DFT results

crystal  symmetry  functional  result
rhombohedral In4P2AsSb  R3m  DFT (PBEsol)  conventional cell volume (hexagonal axes) 678.3 Å³; number of formula units Z 3
BaCl2  Pnma  DFT (r2SCAN)  conventional cell volume 355.8 Å³; number of formula units Z 4; volume per atom 29.65 Å³